First-principles data

Within r2SCAN+rVV10, amorphous Ta₂O₅-HfO₂-SrO-ZrO₂ (26.6 mol% Ta₂O₅, 19 mol% SrO and 16.5 mol% ZrO₂, balance HfO₂) (remark: a learned potential made the glass) is found to have an average Born effective charge of Hf of 4.96 e, an average Born effective charge of O of -2.40 e, an average Born effective charge of Sr of 2.72 e, an average Born effective charge of Ta of 5.67 e and an average Born effective charge of Zr of 5.13 e.
amorphous La₀.₄₇Al₀.₂₈Hf₀.₂₅O₀.₇₅N₀.₅₉ was studied in r2SCAN+rVV10 (remark: a learned potential made the glass), where its average Born effective charge of Al equals 2.59 e, its average Born effective charge of Hf equals 4.28 e, its average Born effective charge of La equals 4.09 e, its average Born effective charge of N equals -3.04 e and its average Born effective charge of O equals -2.58 e.
amorphous Ta₂O₅-SiO₂-Al₂O₃-TiO₂ (31.3 mol% SiO₂, 19.4 mol% TiO₂ and 9.7 mol% Al₂O₃, balance Ta₂O₅) was studied in r2SCAN+rVV10 (remark: a learned potential made the glass), where its average Born effective charge of Al equals 3.25 e, its average Born effective charge of O equals -2.21 e, its average Born effective charge of Si equals 3.82 e, its average Born effective charge of Ta equals 5.71 e and its average Born effective charge of Ti equals 4.52 e.
Within r2SCAN+rVV10, amorphous Al₂O₃-doped TiO₂ (21.2 mol% Al₂O₃) (remark: a learned potential made the glass) is found to have an average Born effective charge of Al of 3.24 e, an average Born effective charge of O of -2.36 e and an average Born effective charge of Ti of 4.90 e.
amorphous Nb₂O₅-TiO₂-SiO₂ (30.7 mol% Nb₂O₅ and 7.8 mol% SiO₂, balance TiO₂) was studied in r2SCAN+rVV10 (remark: a learned potential made the glass), where its average Born effective charge of Nb equals 6.48 e, its average Born effective charge of O equals -2.58 e, its average Born effective charge of Si equals 4.24 e and its average Born effective charge of Ti equals 5.20 e.
amorphous Se₄₁Te₂₅Ge₂₄Si₁₀ was studied in r2SCAN+rVV10 (remark: a learned potential made the glass), where its average Born effective charge of Ge equals 2.17 e, its average Born effective charge of Se equals -1.44 e, its average Born effective charge of Si equals 2.43 e and its average Born effective charge of Te equals -0.70 e.
amorphous Si₀.₄₉Y₀.₃Al₀.₂₁O₁.₀₂N₀.₄₈ was studied in r2SCAN+rVV10 (remark: a learned potential made the glass), where its average Born effective charge of Al equals 2.73 e, its average Born effective charge of N equals -2.37 e, its average Born effective charge of O equals -2.04 e, its average Born effective charge of Si equals 3.16 e and its average Born effective charge of Y equals 3.67 e.
amorphous Hf88Y12 oxide was studied in r2SCAN+rVV10 (remark: a learned potential made the glass), where its average Born effective charge of Hf equals 4.94 e, its average Born effective charge of O equals -2.48 e and its average Born effective charge of Y equals 3.95 e.
Within r2SCAN+rVV10, amorphous Ge₄₄Te₂₃Si₂₁Se₁₂ (remark: a learned potential made the glass) is found to have an average Born effective charge of Ge of 0.87 e, an average Born effective charge of Se of -2.00 e, an average Born effective charge of Si of 0.94 e and an average Born effective charge of Te of -1.55 e.
Within r2SCAN+rVV10, amorphous Te₄₅Se₂₄Ge₂₂Sb₉ (remark: a learned potential made the glass) is found to have an average Born effective charge of Ge of 2.41 e, an average Born effective charge of Sb of 2.85 e, an average Born effective charge of Se of -1.80 e and an average Born effective charge of Te of -0.75 e.
amorphous Se₅₀Sb₃₆As₁₄ was studied in r2SCAN+rVV10 (remark: a learned potential made the glass), where its average Born effective charge of As equals 0.26 e, its average Born effective charge of Sb equals 2.81 e and its average Born effective charge of Se equals -2.08 e.
amorphous Se₄₃S₃₁As₂₆ was studied in r2SCAN+rVV10 (remark: a learned potential made the glass), where its average Born effective charge of As equals 1.78 e, its average Born effective charge of S equals -0.84 e and its average Born effective charge of Se equals -0.49 e.
Within r2SCAN+rVV10, amorphous Si₀.₆₉Al₀.₃₁O₀.₉₂N₀.₆₁ (remark: a learned potential made the glass) is found to have an average Born effective charge of Al of 2.82 e, an average Born effective charge of N of -2.20 e, an average Born effective charge of O of -1.87 e and an average Born effective charge of Si of 3.20 e.
Within r2SCAN+rVV10, amorphous B₂O₃-SiO₂-ZnO-P₂O₅ (35 mol% B₂O₃, 19.6 mol% ZnO and 4.9 mol% P₂O₅, balance SiO₂) (remark: a learned potential made the glass) is found to have an average Born effective charge of B of 2.25 e, an average Born effective charge of O of -1.58 e, an average Born effective charge of P of 3.46 e, an average Born effective charge of Si of 3.27 e and an average Born effective charge of Zn of 1.96 e.
amorphous Ge₄₄Se₃₅As₂₁ was studied in r2SCAN+rVV10 (remark: a learned potential made the glass), where its average Born effective charge of As equals -0.44 e, its average Born effective charge of Ge equals 1.72 e and its average Born effective charge of Se equals -1.95 e.